perite (PbBiO2Cl) was studied in DFT-r2SCAN, where its electron effective mass equals 0.35 m₀.

Within DFT-r2SCAN, CaScAlSiO6 (space group P21/c) is found to have an rms atomic displacement of calcium per Cartesian direction at 0 K of 0.049 angstrom, an rms atomic displacement of scandium per Cartesian direction at 0 K of 0.040 angstrom, an rms atomic displacement of aluminum per Cartesian direction at 0 K of 0.043 angstrom, an rms atomic displacement of silicon per Cartesian direction at 0 K of 0.040 angstrom and an rms atomic displacement of oxygen per Cartesian direction at 0 K of 0.055 angstrom.